{"formula": "Mn2Fe4HgGe (manganese iron mercury germanide)", "sg": "R-3m, No. 166", "xc": "LDA", "remark": "not the ground state", "net moment per formula unit [μB]": 4.16}
{"formula": "Ba-Sr-In compound BaSrIn4", "sg": "Imm2, No. 44", "xc": "r2SCAN", "net moment per formula unit [μB]": 0.00}
{"formula": "Pd2F5 (palladium fluoride)", "sg": "C2/c, No. 15", "xc": "r2SCAN", "net moment per formula unit [μB]": 0.00}
{"formula": "BaCo4As6 (barium cobalt arsenide)", "sg": "C2/c, No. 15", "xc": "PBE", "net moment per formula unit [μB]": 0.00}
{"formula": "HfZr4Sb4 (hafnium zirconium antimonide)", "sg": "P-6c2, No. 188", "xc": "r2SCAN+rVV10", "net moment per formula unit [μB]": 0.00}
{"formula": "Ba2CeRuO6 (barium cerium ruthenium oxide)", "sg": "Fm-3m, No. 225", "xc": "LDA", "remark": "other calculations of this phase find no net moment", "net moment per formula unit [μB]": 1.85}
{"formula": "CaY3CO3", "sg": "Pm-3m, No. 221", "xc": "r2SCAN", "net moment per formula unit [μB]": 0.00}
{"formula": "Ir2RuSi (iridium ruthenium silicide)", "sg": "Pnma, No. 62", "xc": "r2SCAN", "net moment per formula unit [μB]": 0.00}
{"formula": "Cs2NaBP2", "sg": "Immm, No. 71", "xc": "r2SCAN", "net moment per formula unit [μB]": 0.00}
{"formula": "CsCu2Cl3 (cesium copper chloride)", "sg": "Cmcm, No. 63", "xc": "r2SCAN+rVV10", "net moment per formula unit [μB]": 0.00}
{"formula": "La-Th compound La4Th", "sg": "I4/mmm, No. 139", "xc": "r2SCAN+rVV10", "net moment per formula unit [μB]": 0.00}
{"formula": "CaHf2TiN4", "sg": "Imma", "xc": "r2SCAN", "net moment per formula unit [μB]": 0.00}
{"formula": "Gd2C (gadolinium carbide)", "sg": "R-3m, No. 166", "xc": "PBEsol", "net moment per formula unit [μB]": 15.28}
{"formula": "CeScOs2Si4 (cerium scandium osmium silicide)", "sg": "Immm, No. 71", "xc": "PBE", "net moment per formula unit [μB]": 0.00}
{"formula": "Cr2S2Br", "sg": "Pnma", "xc": "r2SCAN", "net moment per formula unit [μB]": 7.0}
{"formula": "A15 Nb3Ge", "xc": "BEEF-vdW", "net moment per formula unit [μB]": 0.00}
{"formula": "KCu2NbSe4 (potassium copper niobium selenide)", "sg": "Ama2, No. 40", "xc": "PBE", "net moment per formula unit [μB]": 0.00}
{"formula": "Ta2TiWCo8", "sg": "P-4m2", "xc": "PBEsol", "remark": "another spin order may be lower", "net moment per formula unit [μB]": 2.67}
{"formula": "Mg3W2Mo3N10", "sg": "Cmcm", "xc": "r2SCAN", "remark": "the magnetic order is undecided", "net moment per formula unit [μB]": 0.89}
{"formula": "OsB2 (osmium boride)", "sg": "R-3m, No. 166", "xc": "r2SCAN", "net moment per formula unit [μB]": 0.00}
{"formula": "La2MnPt3Sb4", "sg": "P-4m2", "xc": "r2SCAN", "net moment per formula unit [μB]": 0.00}
{"formula": "Fe2TeS6", "sg": "P42/mnm, No. 136", "xc": "LDA", "remark": "another spin order may be lower", "net moment per formula unit [μB]": 4.53}
{"formula": "LiLa2TaO6", "sg": "P21/c", "xc": "r2SCAN", "net moment per formula unit [μB]": 0.00}
{"formula": "Sc3MgPtP5 (scandium magnesium platinum phosphide)", "sg": "P21/m, No. 11", "xc": "r2SCAN+rVV10", "net moment per formula unit [μB]": 0.00}